crystal	symmetry	case	theory	remark	result
Cs4Au2PBi	Amm2	-	rMS-RPBEl	-	electron effective mass 0.30 m₀
BaZn5	Cmcm	(0 0 1) face, terminated by BaZn3 over 2 Zn	r2SCAN meta-GGA	-	work function φ 2.7 eV
C8H12FeN2O4S	Pmc2_1	-	r²SCAN+rVV10	-	single-crystal elastic constant C44 19.1 GPa; single-crystal elastic constant C55 5.5 GPa; single-crystal elastic constant C66 3.1 GPa
crystalline Zr3TaC4 deposited on a-HfO2, interfacial oxygen 4.5 nm⁻²	-	-	r²SCAN with HSE06 band edges	a learned potential made the glass; doubtful	hole Schottky barrier 4.392 eV
InAlSb2	I-42d	-	GW (G0W0@r²SCAN)	-	computed direct gap E_g^dir 1.41 eV; Z(VBM) 0.77; QP renormalization factor Z_CBM 0.78; computed band gap in the presence of spin-orbit coupling 1.20 eV; computed direct gap E_g,dir with spin-orbit coupling included 1.20 eV
Nb4V2Ge3C3	C2/c	-	r2SCAN meta-GGA	-	Fermi-level DOS projected onto Nb 4d orbitals (per eV per Nb atom) 0.52; Fermi-level DOS projected onto V 3d orbitals (per eV per V atom) 1.07; Fermi-level DOS projected onto Ge 4s orbitals (per eV per Ge atom) 0.032; Fermi-level DOS projected onto Ge 4p orbitals (per eV per Ge atom) 0.21; Fermi-level DOS projected onto C 2p orbitals (per eV per C atom) 0.077
CaScSe2	-	(100) film, about 8 Å thick ({110} on the underlying cubic axes), with Ba for the outermost Ca	TASK	-	electronic density of states near the Fermi level (within about 0.2 eV) 0.338 states/eV per atom
La2NbPt3Si4	P-4m2	-	r2SCAN meta-GGA	-	size of the spin moment per niobium atom with spin-orbit interaction included 0.14 Bohr magnetons
AsSeCl	P3m1	+3% biaxial strain in the (0001) plane	HSE06+D3	-	lowest optical-branch frequency at the BZ center (negative for an imaginary mode) 60.90 cm-1
La3Si2O8F	C2/c	at 300 K	r2SCAN meta-GGA	-	median mean free path (MFP) of heat-conducting phonons 25 nm; median v_g of heat-carrying phonons 2.7 km s⁻¹; thermal-conductivity-weighted median phonon lifetime 7.1 ps
CsIn4Cl5	C2/m	-	r²SCAN + SOC	-	spin-splitting energy ΔE (VB) 0.00 meV; valence-band spin-splitting strength α_v 0.00 eV Å; spin-splitting energy ΔE (CB) 0.00 meV; conduction band spin splitting parameter α_c 0.00 eV Å
Fr6Se2IBr	P-6m2	-	r2SCAN meta-GGA	-	a 8.696 Å; unit-cell parameter c 9.063 Å; mass density 4.764 g/cm3; average nearest-neighbor distance ⟨d_NN⟩ 3.618 Å; d_min(Br–first shell) 4.349 Å; longest Br bond length in the first coordination shell 4.349 Å